{"compound": "Rb₂PtSe₂O₆", "space_group": "C2/m, #12", "method": "r²SCAN+rVV10 shifted to the HSE06 gap", "n(0)": 1.86, "high-frequency dielectric constant": 3.48, "real part of the complex refractive index at 589 nm": 1.91, "zero-frequency electronic birefringence Δn(0)": 0.178, "birefringence Δn at 589 nm": 0.206, "Abbe number": 26}
{"compound": "Sr₅BaO₆", "space_group": "C2/m, #12", "method": "r²SCAN shifted to the HSE06 gap", "n(0)": 1.85, "high-frequency dielectric constant": 3.40, "real part of the complex refractive index at 589 nm": 1.88, "zero-frequency electronic birefringence Δn(0)": 0.001, "birefringence Δn at 589 nm": 0.001, "Abbe number": 35}